Calculated properties

PET-OMat-S (machine-learned potential) run on Ba2Au2Ag2SnGe3 (C2) finished: formation energy from the elements = -0.45 eV atom⁻¹
r²SCAN+rVV10 run on Cs2HgZn2Br6 (P-1, no. 2) finished: formation energy from the elements = -1.29 eV atom⁻¹
r²SCAN+rVV10 run on InAl4As5 (P2_1, no. 4) finished: formation energy from the elements = -0.55 eV atom⁻¹
r²SCAN+U run on NiPO4 (P2_1/c, no. 14) finished: formation energy from the elements = -1.72 eV atom⁻¹
vdW-DF-cx run on rucklidgeite (PbBi2Te4) (R-3m) finished: formation energy from the elements = -0.27 eV atom⁻¹; vs experimental value: formation enthalpy = -168.5 kJ/mol (298 K)
GGA-PBEsol run on LaCoIn2Bi (P4/mmm) finished: formation energy from the elements = -0.38 eV atom⁻¹
PET-OMATPES (a learned potential that was trained on r²SCAN), at its own relaxed structure and not DFT's run on UB4 (P4/mbm, no. 127) finished: formation energy from the elements = -0.55 eV atom⁻¹; vs experimental value: formation enthalpy = -245.7 kJ/mol (298 K)
GGA-PBEsol run on Au2LiZn4 (R-3m, no. 166) finished: formation energy from the elements = -0.27 eV atom⁻¹
r²SCAN run on LaCe2Rh2Pd2Si4 (Immm, no. 71) finished: formation energy from the elements = -1.06 eV atom⁻¹
r²SCAN run on Na2ZnB6O11 (C2/c, no. 15) finished: formation energy from the elements = -2.47 eV atom⁻¹
r²SCAN+rVV10 run on TiTeSe4 (C2/m, no. 12) finished: formation energy from the elements = -0.63 eV atom⁻¹
r²SCAN+U run on NpMo2O6 (P4_2/mnm, no. 136) finished: formation energy from the elements = -2.55 eV atom⁻¹
r²SCAN run on AmGe(PO4)2 (C2/m, no. 12) finished: formation energy from the elements = -2.44 eV atom⁻¹
rVV10 run on C2N2O6S2 (C2/c, no. 15) finished: formation energy from the elements = -0.64 eV atom⁻¹
r²SCAN+rVV10 run on BiTeSe (C2/m) finished: formation energy from the elements = -0.28 eV atom⁻¹
r²SCAN run on Pd3Ga (P6_3/mmc, no. 194) finished: formation energy from the elements = -0.46 eV atom⁻¹